Simulation summary

Task: estimate the r2SCAN meta-GGA result for Hg6CdSe5Te2 (R3m).
Answer: unit cell volume (hexagonal axes, 42 atoms) 1308 Å³ and volume per atom 31.14 Å³

Task: estimate the r2SCAN meta-GGA result for MoTiN (I4_1md).
Answer: unit cell volume (12 atoms) 144.1 Å³ and volume per atom 12.01 Å³

Q: What does optB88-vdW give for Rh5Ti (Cmmm)?
A: The unit cell volume (Z = 2) is 170.2 Å³.

Q: What does DFT-LDA give for BeZnSe2 (P-4m2)?
A: The unit cell volume (4 atoms) is 76.13 Å³.

Task: estimate the r2SCAN+rVV10 result for CdSe (P63/mmc).
Answer: unit cell volume (4 atoms) 109.1 Å³

Q: What does GAM give for HfRhNiCu (Pmmm)?
A: The unit cell volume is 57.64 Å³, the number of atoms in the cell is 4 and the volume per atom is 14.41 Å³.

Task: estimate the r2SCANh result for WSi15C16 (I-43m).
Answer: unit cell volume 673.9 Å³ and number of formula units Z 2

Task: estimate the r2SCAN meta-GGA result for CoMn2Po3 (I-4m2).
Answer: unit cell volume 394.1 Å³ and number of formula units Z 2

Task: estimate the DFT (PBEsol) result for Ca2TiSnO6 (P4/mmm).
Answer: unit cell volume (10 atoms) 122.5 Å³ and volume per atom 12.25 Å³

Q: What does WC give for Ir2V3Nb3 (R32)?
A: The unit cell volume (hexagonal axes) is 362.5 Å³ and the number of formula units Z is 3.

Task: estimate the vdW-DF3-opt2 result for Sc2FeSiGe (C2/m).
Answer: unit cell volume (20 atoms) 325.5 Å³

Task: estimate the DFT (PBEsol) result for CuPtCoTi (Pmmm).
Answer: unit cell volume (Z = 1) 50.65 Å³

Q: What does DFT (PBEsol) give for RuLu (Pm-3m)?
A: The unit cell volume is 35.57 Å³, the number of formula units Z is 1 and the volume per atom is 17.78 Å³.

Task: estimate the r2SCAN+U+rVV10 result for Fe2CdBr8 (C2/m).
Answer: unit cell volume 682.7 Å³ and number of formula units Z 2

Q: What does r2SCAN meta-GGA give for Ga3Ni2Co (P4/mmm)?
A: The unit cell volume (6 atoms) is 70.73 Å³ and the volume per atom is 11.79 Å³.

Q: What does PET-MAD-S 1.6 (machine-learned potential) give for ordered Ga0.5Al0.5Sb (R3m)?
A: The unit cell volume (hexagonal axes) is 350.9 Å³ and the number of atoms in the cell is 12.

Q: What does r2SCAN+rVV10 give for AlCs3Te3 (P2_1/c)?
A: The unit cell volume is 1241 Å³ and the number of formula units Z is 4.

Task: estimate the DFT (PBEsol) result for Cs2TeBr4I2 (C2/m) (remark: doubtful: it relaxed to a cell whose proportions differ from the given one's by over 8%).
Answer: unit cell volume (18 atoms) 693.1 Å³

Task: estimate the DFT (PBEsol) result for CaWO4 (I41/amd).
Answer: unit cell volume 357.1 Å³ and number of formula units Z 4

Q: What does r2SCAN meta-GGA give for Rh2NbGa (I4/mmm)?
A: The unit cell volume (Z = 2) is 117.7 Å³.

Q: What does r2SCAN+rVV10 give for Zr2O2SeS (P2_1)?
A: The unit cell volume is 191.9 Å³, the number of atoms in the cell is 12 and the volume per atom is 15.99 Å³.

Q: What does MACE-MPA-0 (machine-learned potential) give for ordered YSc0.5Ga0.5N2 (Cm)?
A: The unit cell volume (16 atoms) is 209.1 Å³.

Task: estimate the r2SCAN+SOC result for BiIn4 (P-3m1).
Answer: unit cell volume 140.4 Å³, number of atoms in the cell 5 and volume per atom 28.07 Å³

Q: What does r2SCAN+rVV10 give for C12H11Br2HgN3O2 (P-1)?
A: The unit cell volume is 713.0 Å³ and the number of atoms in the cell is 62.

Task: estimate the MACE-MPA-0 (machine-learned potential) result for BaHN (Cmcm).
Answer: unit cell volume 223.8 Å³, number of formula units Z 4 and volume per atom 18.65 Å³

Q: What does DFT (PBE) give for In2O3 (R3m)?
A: The unit cell volume (hexagonal axes) is 208.1 Å³ and the number of formula units Z is 3.

Task: estimate the r2SCAN+rVV10 result for C12H7LaN2O7 (Cc).
Answer: unit cell volume 1179 Å³ and number of atoms in the cell 116

Task: estimate the r2SCAN+SOC result for ordered Hg0.75Zn0.25Se0.5Te0.5 (R3m).
Answer: unit cell volume (hexagonal axes) 732.0 Å³ and number of atoms in the cell 24

Q: What does r2SCAN meta-GGA give for Zr2Re3Fe (R-3m)?
A: The unit cell volume (hexagonal axes) is 302.9 Å³ and the number of formula units Z is 3.

Q: What does r2SCAN meta-GGA give for ScPd4AuGe (P4/mmm)?
A: The unit cell volume (Z = 1) is 114.1 Å³.

Q: What does HSE06+D3 give for GeH4 (P2_12_12_1)?
A: The unit cell volume is 261.2 Å³, the number of atoms in the cell is 20 and the volume per atom is 13.06 Å³.

Task: estimate the r2SCAN meta-GGA result for ZnPd5V (P4/mmm).
Answer: unit cell volume (Z = 1) 106.9 Å³